First-principles data

When CuAgPtNiAl4 (Pmmm) is calculated with LDA, the unit cell volume (Z = 1) is 105.6 Å³.

When AgMgO$_{2}$ (P4$_{2}$/mmc) is calculated with r2SCAN, the volume of the unit cell (8 atoms) is 106.2 Å³.